DFT results

TiVO4 (titanium vanadium oxide) (P2_1/m, No. 11) by HSE06 -> conventional cell volume 191.2 Å³, number of formula units Z 2
TaW7 intermetallic (C2/m, No. 12) by SevenNet-0 (machine-learned potential) -> conventional cell volume (Z = 2) 262.9 Å³
TaNbO4 (tantalum niobium oxide) (Pmmm, No. 47) by r2SCAN -> conventional cell volume 141.4 Å³, number of formula units Z 2
Ga4AlBAs6 (P3m1, No. 156) by r2SCAN0 -> conventional cell volume 250.5 Å³, number of atoms in the cell 12, volume per atom 20.88 Å³
tungsten(V) fluoride (C2/c, No. 15) by r2SCAN+U+rVV10 -> conventional cell volume 315.1 Å³, number of formula units Z 4, volume per atom 13.13 Å³
Al2TeSe4 (I4/m, No. 87) by PBEsol -> conventional cell volume (14 atoms) 351.4 Å³, volume per atom 25.10 Å³
TlInICl (R3m) by r2SCAN+rVV10 -> conventional cell volume (hexagonal axes) 433.9 Å³, number of atoms in the cell 12
Cd7Se4Te3 (R3m, No. 160) by r2SCAN -> conventional cell volume (hexagonal axes) 1056 Å³, number of atoms in the cell 42, volume per atom 25.13 Å³
AgGaSeTe (Cc) by MACE-MPA-0 (machine-learned potential) -> conventional cell volume 459.1 Å³, number of atoms in the cell 16
Fe3Cd9Si (iron cadmium silicide) (P6_3/mmc, No. 194) by PBE -> conventional cell volume (Z = 2) 481.8 Å³
Cs2Tl2Cl3F3 (R3m, No. 160) by PBEsol -> conventional cell volume (hexagonal axes, 30 atoms) 815.8 Å³
Ni2AuSn intermetallic (Fm-3m, No. 225) by r2SCAN -> conventional cell volume (Z = 4) 231.3 Å³
InGa2AlAs4 (Cm) by MACE-MPA-0 (machine-learned potential) -> conventional cell volume (16 atoms) 402.5 Å³
Mo3B2C (Cmmm) by r2SCAN -> conventional cell volume 125.3 Å³, number of formula units Z 2
Ti4Cu3 intermetallic (I4/mmm, No. 139) by EAM (force field) -> conventional cell volume (14 atoms) 213.1 Å³
LaYAl2O6 (lanthanum yttrium aluminum oxide) (P4/mmm, No. 123) by LDA -> conventional cell volume 100.5 Å³, number of atoms in the cell 10, volume per atom 10.05 Å³